Simulation summary

optB86b-vdW predicts that RbSbSe (Pnma, no. 62) has a cell volume (Z = 4) of 434.8 Å³ and a volume per atom of 36.23 Å³. r²SCAN+D3(BJ) predicts that ScF3 (Pm-3m) has a cell volume of 65.15 Å³ and a number of formula units Z of 1. r²SCAN+U+rVV10 gives Bi₂NiO₅ (I4/mmm, no. 139) a cell volume (Z = 2) of 191.0 Å³ and a volume per atom of 11.94 Å³. DFT-r2SCAN predicts that Ca₉ReO₉ (P4/mmm, no. 123) has a cell volume of 784.9 Å³ and a number of formula units Z of 3. MACE-MPA-0 (machine-learned potential) gives TaW₂Ti₄Mo₂ (C2/m, no. 12) a cell volume (18 atoms) of 295.9 Å³. r²SCAN+D3(BJ)-ATM predicts that NaLi₂TaO₄ (C2/m, no. 12) has a cell volume (Z = 2) of 166.3 Å³. N12 gives TaTiVSi6 (Fmm2) a cell volume of 492.9 Å³, a number of atoms in the cell of 36 and a volume per atom of 13.69 Å³. DFT-PBEsol predicts that HfSiO₄ (I4̄m2, no. 119) has a cell volume of 275.7 Å³ and a number of formula units Z of 2. rev-vdW-DF2 gives KAl3(SO4)2(OH)6 (R-3m) a cell volume (hexagonal axes) of 733.2 Å³ and a number of atoms in the cell of 78. HSEsol predicts that MgZrRh (P4/nmm, no. 129) has a cell volume (Z = 2) of 106.2 Å³ and a volume per atom of 17.70 Å³. DFT-r2SCAN predicts that Ti₂As (I4/mmm, no. 139) has a cell volume (12 atoms) of 191.3 Å³. DFT-PBEsol gives Pb3C2Ge (Imm2) a cell volume (Z = 2) of 265.2 Å³ and a volume per atom of 22.10 Å³. DFT-r2SCAN gives Cs₃CuSiTe₃Se (Cm, no. 8) a cell volume of 730.1 Å³ and a number of formula units Z of 2. r²SCAN+rVV10 gives Ba₂CaS₂I₂ (I4/mmm, no. 139) a cell volume of 484.4 Å³, a number of formula units Z of 2 and a volume per atom of 34.60 Å³. DFT-PBEsol predicts that Sc₂Mg₅Sn₂C (R3̄m, no. 166) has a cell volume (hexagonal axes, 30 atoms) of 633.9 Å³ and a volume per atom of 21.13 Å³. DFT-HSE06 gives witherite (BaCO₃) (Pnma, no. 62) a cell volume of 308.6 Å³ and a number of formula units Z of 4. DFT-HSE06 gives CsPbBr₃ (R3̄c, no. 167) a cell volume (hexagonal axes) of 1246 Å³ and a number of atoms in the cell of 30. DFT-r2SCAN gives Sc₃AgS (Cmcm, no. 63) a cell volume of 411.8 Å³ and a number of atoms in the cell of 20. DFT-PBE predicts that hcp Zn (P6₃/mmc, no. 194) has a cell volume (2 atoms) of 30.42 Å³. DFT-r2SCAN predicts that Tm₂NpN₄ (Pbam, no. 55) has a cell volume of 187.9 Å³ and a number of atoms in the cell of 14. rev-vdW-DF2 predicts that K₂OsO₂Cl₄ (I4/mmm, no. 139) has a cell volume of 412.9 Å³ and a number of formula units Z of 2. PET-OMAD-S+D3(BJ) (machine-learned potential) gives SrTl₂P₂ (P6₃/mmc, no. 194) a cell volume (10 atoms) of 260.1 Å³ and a volume per atom of 26.01 Å³. r²SCAN+U+rVV10 predicts that ZrGeO₃ (R3̄, no. 148) has a cell volume (hexagonal axes, 30 atoms) of 467.1 Å³ and a volume per atom of 15.57 Å³. MACE-MPA-0 (machine-learned potential) predicts that Tl₆OSe₂ (P3̄m1, no. 164) has a cell volume of 290.2 Å³, a number of formula units Z of 1 and a volume per atom of 32.25 Å³. DFT-r2SCAN predicts that Ti₈Si (R32, no. 155) has a cell volume (hexagonal axes) of 450.6 Å³, a number of formula units Z of 3 and a volume per atom of 16.69 Å³. DFT-PBE predicts that VWGe4 (P4/mmm) has a cell volume (Z = 1) of 90.67 Å³ and a volume per atom of 15.11 Å³. SevenNet-0 (machine-learned potential) predicts that ferroelectric orthorhombic ZrO₂ has a cell volume of 141.4 Å³ and a number of atoms in the cell of 12. PET-MAD-S 1.6+D3(BJ) (machine-learned potential) gives CaCdF₂I₂ (R3̄m, no. 166) a cell volume (hexagonal axes) of 587.7 Å³, a number of formula units Z of 3 and a volume per atom of 32.65 Å³. DFT (LDA) gives VWSi₄ (F222, no. 22) a cell volume of 307.7 Å³, a number of formula units Z of 4 and a volume per atom of 12.82 Å³. HISS predicts that Au2Ni4In2BC (I4/mmm) has a cell volume (Z = 2) of 261.8 Å³. HSEsol predicts that Rb₂CuRhBr₆ (I4/m, no. 87) has a cell volume (Z = 2) of 543.0 Å³ and a volume per atom of 27.15 Å³. DFT-PBEsol predicts that KSbO₃ (R3̄, no. 148) has a cell volume (hexagonal axes, Z = 6) of 463.3 Å³ and a volume per atom of 15.44 Å³.